La4Cu6MnS10 (P-1) by PBE+U (remark: in its own antiferromagnetic order) -> magnetic moment 0.00 μB per formula unit
NpLuO4 (P4/mmm, no. 123) by r²SCAN -> total spin moment 2.00 μB per formula unit
RuZr15Si16 (C2, no. 5) by r²SCAN -> net magnetic moment per f.u. 0.00 μB
SnLa3Te2 (C2/c, no. 15) by r²SCAN -> magnetic moment 0.00 μB/formula unit
Rb2La2PuO6 (C2/m) by r2SCAN+U -> total magnetic moment 4.00 μB per formula unit
LiNbO3-type SnMgO3 by GGA-PBE -> net moment 0.00 μB/formula unit
L10 NiMn (P4/mmm, no. 123) by GGA-PBE -> net magnetic moment 0.00 μB per formula unit
CaHfO4H2 (P21/c, no. 14) by r2SCAN+rVV10 -> magnetic moment per formula unit 0.00 μB
Co2CaGe2 (I4/mmm, no. 139) by r2SCAN+rVV10 -> magnetic moment 0.00 μB/formula unit
AgUSb2 (P4/nmm, no. 129) by PBEsol+SOC (remark: another spin order may be lower) -> magnetic moment 2.02 μB per formula unit
CrBaP2O7 (P-1, no. 2) by r²SCAN (remark: other calculations of this phase find no net moment) -> total spin moment 4.00 μB per formula unit
Ni5Pd6Cu (Immm) by r²SCAN -> net moment per formula unit 6.22 μB
InFeMg3N4 (P2/m, no. 10) by r²SCAN -> total magnetic moment 0.00 μB per formula unit
LiScSnO4 (Imma) by r²SCAN -> total magnetic moment per formula unit 0.00 μB
CrHBr4 (C2/c, no. 15) by r2SCAN+U+rVV10 -> net magnetic moment per f.u. 3.0 μB
PtNi2Ge (I4/mcm, no. 140) by r²SCAN -> total spin moment 0.00 μB/formula unit